Computed values

Ti6PdGe [Pm-3] by DFT (r2SCAN) => rigidity modulus 62 GPa, modulus of elasticity in tension 162 GPa